Simulation summary

Ni3Pd3GeSi2 in P-6 by r²SCAN => volume of the unit cell (Z = 1) 114.8 Å³, volume per atom 12.75 Å³
CaBa2Sb2 in Pnma by r2SCAN+rVV10 => cell volume V (Z = 4) 762.4 Å³, volume per atom 38.12 Å³